Simulation summary

When tetragonal Bi2Pd2Ba (space group P4/nmm) is calculated with r2SCAN+rVV10, the 6p orbital population per Bi atom (occupied states) is 3.6 and the barycentre of the filled part of the Bi 6p band referenced to the Fermi energy is -2.87 eV. When rhombohedral Np3CeCs4Se8 (space group R-3m) is calculated with r2SCAN+rVV10, the 5f orbital population per Np atom (occupied states) is 4.2, the band center ε_5f − E_VBM of occupied Np states is -0.73 eV, the 4p orbital population per Se atom (occupied states) is 4.8 and the band center ε_4p − E_VBM of occupied Se states is -2.80 eV. We ran r2SCAN on orthorhombic CoTa2As (space group Amm2) and found that its 5d orbital population per Ta atom (occupied states) is 4.1, its barycentre of the filled part of the Ta 5d band referenced to the Fermi energy is -2.88 eV, its 3d orbital population per Co atom (occupied states) is 7.8, its barycentre of the filled part of the Co 3d band referenced to the Fermi energy is -2.43 eV, its 4s orbital population per As atom (occupied states) is 1.4 and its barycentre of the filled part of the As 4s band referenced to the Fermi energy is -13.17 eV. We ran r2SCAN on tetragonal Al2Cu2Ni2TiHf (space group P-4m2) and found that its 5d orbital population per Hf atom (occupied states) is 3.4, its barycentre of the filled part of the Hf 5d band referenced to the Fermi energy is -2.86 eV, its 3d orbital population per Ti atom (occupied states) is 3.0, its barycentre of the filled part of the Ti 3d band referenced to the Fermi energy is -2.16 eV, its 3d orbital population per Ni atom (occupied states) is 8.8 and its barycentre of the filled part of the Ni 3d band referenced to the Fermi energy is -2.15 eV. When Y3Te2Se (space group I4/mmm) is calculated with r2SCAN+rVV10, the 4d orbital population per Y atom (occupied states) is 2.3, the 5s orbital population per Te atom (occupied states) is 1.6, the barycentre of the filled part of the Te 5s band referenced to the Fermi energy is -12.91 eV, the 5p orbital population per Te atom (occupied states) is 4.5, the barycentre of the filled part of the Te 5p band referenced to the Fermi energy is -4.57 eV and the 4p orbital population per Se atom (occupied states) is 4.6. When Ba2RhPt (space group Amm2) is calculated with r2SCAN, the 5p orbital population per Ba atom (occupied states) is 6.0, the barycentre of the filled part of the Ba 5p band referenced to the Fermi energy is -13.89 eV, the 4d orbital population per Rh atom (occupied states) is 8.7, the barycentre of the filled part of the Rh 4d band referenced to the Fermi energy is -1.77 eV, the 5d orbital population per Pt atom (occupied states) is 9.3 and the barycentre of the filled part of the Pt 5d band referenced to the Fermi energy is -3.03 eV. When BiFePaO5 (space group C2/c) is calculated with r2SCAN+U, the 6d orbital population per Pa atom (occupied states) is 1.6, the band center ε_6d − E_VBM of occupied Pa states is -4.55 eV, the 5f orbital population per Pa atom (occupied states) is 1.5, the band center ε_5f − E_VBM of occupied Pa states is -2.98 eV, the 2p orbital population per O atom (occupied states) is 4.8 and the band center ε_2p − E_VBM of occupied O states is -3.52 eV. We ran r2SCAN on Y2MnIr4Si3 (space group P-4m2) and found that its 3p orbital population per Si atom (occupied states) is 2.9 and its barycentre of the filled part of the Si 3p band referenced to the Fermi energy is -4.32 eV.